DFT results

r²SCAN predicts that MnAuAl in I4mm has a volume of the conventional unit cell of 93.06 Å³ and a number of atoms in the cell of 6. r2SCAN+rVV10 gives Ta2Se5 in Pmmn a unit cell volume of 335.0 Å³ and a number of atoms in the cell of 14. PBEsol predicts that MgAs2O6 in P-31m has a unit cell volume (9 atoms) of 90.54 Å³. CHGNet 0.3.0+D3(BJ) (machine-learned potential) gives ScGaAlN3 in I4mm a unit cell volume (12 atoms) of 116.9 Å³ and a volume per atom of 9.739 Å³. HSE06 predicts that MgCd3SeS3 in Amm2 has a conventional cell volume of 409.9 Å³ and a number of atoms in the cell of 16. r2SCAN+SOC gives Mg2Sc2Cu4B in I4/mmm a unit-cell volume (Z = 2) of 274.5 Å³ and a volume per atom of 15.25 Å³. CHGNet 0.3.0 (machine-learned potential) gives cubic perovskite sodium tantalate a unit cell volume (Z = 1) of 63.16 Å³. SevenNet-0 (machine-learned potential) gives Hf2NbIr9 in P-3m1 a volume of the conventional unit cell (12 atoms) of 185.3 Å³ and a volume per atom of 15.44 Å³. r2SCAN+rVV10 gives CaHgCl4 in P2_1/c a conventional cell volume (12 atoms) of 325.4 Å³ and a volume per atom of 27.12 Å³. PET-MAD-S 1.6 (machine-learned potential) predicts that Ti5Ir in C2/m has a volume of the unit cell of 196.7 Å³, a number of atoms in the cell of 12 and a volume per atom of 16.39 Å³. PBEsol gives Li2ZrN2 in P-3m1 a unit cell volume of 49.84 Å³ and a number of formula units Z of 1. r²SCAN gives Gd4AsP2 in C2/c a unit cell volume of 750.1 Å³ and a number of formula units Z of 4.